Computed values

We ran r2SCAN+rVV10+SOC on a two-dimensional crystal of Hf1 Pt1 S6 Sn1 in P312 (4 layers) and found that its surface ionization energy is 6.74 eV.
When Se5 Sn1 Y6 in C2/m is calculated with r2SCAN+rVV10, the volume is 24.7 Å³ per atom.
When magnesium aluminate spinel is calculated with evGW0, the calculated band gap is 9.07 eV.
When Zr migration by the interstitial mechanism in ZnSe (zinc-blende, charge +2, unpaired electrons: 2) is calculated with HSE06 hybrid DFT (remark: The search reached its limit of time before it had tried every likely hop, so a lower path is likelier than usual; If the spin changes on the way, to 0 unpaired electrons, the barrier in r2SCAN could be as low as 0.74 eV; If the spin changes on the way, to 0 unpaired electrons, the barrier in HSE06 could be as low as 0.90 eV; this method missed its lab check), the migration barrier (in all three dimensions) is 1.47 eV.
When C1 Si1 Ta2 in P6₃/mmc is calculated with r2SCAN meta-GGA (remark: the crystal is unstable), the energy given off on taking up solid Al is 0.74 eV per Al atom.
We ran r2SCAN meta-GGA on the (310) surface of Y3Zn4Si4 in Immm and found that its surface energy is 0.94 J/m².
When Co1 Mo1 in Pm3̄m (on the lattice of TiCo) is calculated with r2SCAN meta-GGA, the density of states within about 0.2 eV of the Fermi level is 0.785 states/eV per atom, the mean Fermi velocity is 5.150 10⁵ m/s, the spin polarisation near the Fermi level is 15.88 %, the elastic constant C11 is 252.2 GPa, the elastic constant C12 is 244.5 GPa and the elastic constant C44 is 143.3 GPa.
When B2 Rh3 Tb1 in P6/mmm is calculated with r2SCAN meta-GGA, the electrons per atom (filled shells, Tb 5d) is 2.0, the band centre from the Fermi level (filled shells, Tb 5d) is -2.98 eV, the electrons per atom (filled shells, Rh 4d) is 8.2, the band centre from the Fermi level (filled shells, Rh 4d) is -3.32 eV, the electrons per atom (filled shells, B 2p) is 2.4 and the band centre from the Fermi level (filled shells, B 2p) is -4.33 eV.